BaCuTe3Y (space group Cmcm, no. 63)
functional: r²SCAN
Ba rms displacement ⟨u²⟩^(1/2) per Cartesian component at 0 K: 4.3 pm
Ba rms displacement ⟨u²⟩^(1/2) per Cartesian component at 300 K: 12.2 pm

PPd8Sn2 (space group C2/m, no. 12)
functional: r²SCAN
real part of the relative permittivity at 633 nm: -4.6
optical dielectric constant (imaginary part, 633 nm): 18

theta-TaN (space group P-6m2), +1.5% biaxial strain in the (10-10) plane
functional: PET-MAD-S 1.6 (machine-learned potential)
lowest optical-branch frequency at the BZ center (negative for an imaginary mode): 455.2 cm^-1

As3Ge2Sc6Te (space group C2/m, no. 12)
functional: r²SCAN
cell volume per atom: 21.5 Å3/atom

Li2CrO3 (space group C2/m)
functional: r²SCAN+U
ρ: 3.83 g/cc
formation energy ΔEcp relative to the most competing phases: 35 meV per atom

Ge2HgO8Ra3 (space group P-3m1, no. 164)
functional: r²SCAN
average QTAIM atomic volume of Ra: 27.2 Å3
average QTAIM atomic volume of Hg: 17.0 Å3
average QTAIM atomic volume of Ge: 7.9 Å3
average QTAIM atomic volume of O: 15.5 Å3

Ba4O10Tc3 (space group I4/mmm, no. 139)
functional: HSE
calculated smallest valence-to-conduction band separation at the same k-point: 2.79 eV

CeF6NiRb (space group P-31c, no. 163)
functional: r²SCAN+U
cell volume per atom: 19.1 Å3/atom

IrO4Ti (space group Cmmm, no. 65)
functional: r²SCAN
interband contribution to ε2 at 0.5 eV: 2.2
interband contribution to ε2 at 0.75 eV: 6.8
interband contribution to ε2 at 1 eV: 9.1
interband contribution to ε2 at 1.25 eV: 1.6
interband contribution to ε2 at 1.5 eV: 0.78
interband contribution to ε2 at 2 eV: 3.7

AlCu2Ta (space group P4/mmm, no. 123), in the TaRh2Al lattice
functional: PET-OMat-S (machine-learned potential)
lowest optical-branch frequency at the BZ center (negative for an imaginary mode): 121.1 cm^-1

Ag2Au2Zn (space group Cmc21, no. 36)
functional: r²SCAN
density of electronic states at εF: 0.24 per eV per atom

C17H19MnO2 (space group P-1, no. 2)
functional: r²SCAN+rVV10
electron effective mass for density of states calculations: 10 m_0
electron effective density of states (Nc) at 300 K: 8.1e+20 per cm³
gap to the next-higher conduction band: 0.00 eV
mh* (DOS): 22 m_0
effective density of states for holes at T = 300 K: 2.6e+21 per cm³
VB1–VB2 splitting: 0.00 eV